First-principles data

Rb2PoBr2Cl4 [I4/m]
functional: r2SCAN+rVV10
Vzz(Br): 30.4 ×10²¹ V/m²
ηQ(Br): 0.00
Br NQCC (absolute value): 227 MHz
highest ν_NQR(Br): 114 MHz
Vzz(Cl): 14.1 ×10²¹ V/m²
ηQ(Cl): 0.05